DFT results

Calculations on Ba3B2N4 (barium nitridoborate) (Immm) with r2SCAN yield a nearest neighbours (B–N) of 1.34 Å, a nearest neighbours (Ba–N) of 2.83 Å and a nearest neighbours (Ba–B) of 2.85 Å.

Calculations on UCu4Au (F-43m) with r2SCAN yield a states at Fermi level with spin-orbit coupling of 0.66 per eV per atom.

Calculations on Li4Cu (I4/mmm) with PBEsol yield a density of states within about 0.2 eV of the Fermi level of 0.414 states/eV per atom.

With TASK, we obtain for Ca3Ga2O6 (I4/mmm) (uniaxially strained by +1% along [100]) a median energy of the optical transitions of 10.66 eV.

With r2SCAN, we obtain for CsCl-type GdAg (Pm-3m) a mean Bader charge (Gd) of 1.40 e and a mean Bader charge (Ag) of -1.40 e.

With DD-r2SCANH, we obtain for Cd2La3YO8 (Amm2) a computed band gap of 2.56 eV.

With r2SCAN+rVV10, we obtain for AgZn2GaTe4 (I-42m) a computed band gap of 1.26 eV.

Calculations on iridium oxide (110) [P4_2/mnm]/strontium oxide (100) [Fm-3m] with r2SCAN+rVV10 with HSE06 band edges (remark: this method failed a lab check: a barrier's change between two metals on one substrate) yield an electron barrier of 3.32 eV and a hole barrier of 1.45 eV.